Computed values

Formula & Space group & Method & Result \\
\hline
ordered Cd$_{0.375}$Hg$_{0.125}$Zn$_{0.5}$Se & R3m & hybrid DFT (HSE06) & unit-cell volume (hexagonal axes) 1251 Å³; number of atoms in the cell 48 \\
SrCaCuO$_{2}$F$_{2}$ & Cmcm & DFT (r2SCAN) & unit-cell volume (28 atoms) 374.0 Å³ \\
Rb$_{6}$Ti$_{2}$O$_{7}$ & P2$_{1}$/c & DFT (r2SCAN) & unit-cell volume (30 atoms) 637.5 Å³ \\
orthorhombic PrScO$_{3}$ & - & MS2 & unit-cell volume (Z = 4) 260.4 Å³ \\
ZnNi$_{2}$GeO$_{5}$ & C2 & r²SCAN+U & unit-cell volume (Z = 16) 1452 Å³ \\
ordered CdSe$_{0.25}$S$_{0.75}$ & R3m & r²SCAN+rVV10 & unit-cell volume (hexagonal axes) 620.2 Å³; number of atoms in the cell 24 \\
ordered AlP$_{0.25}$As$_{0.25}$Sb$_{0.5}$ & P-4m2 & DFT-PBEsol & unit-cell volume 201.4 Å³; number of atoms in the cell 8 \\
SrBi$_{2}$O$_{6}$ & P-31m & hybrid DFT (HSE06) & unit-cell volume (9 atoms) 143.4 Å³ \\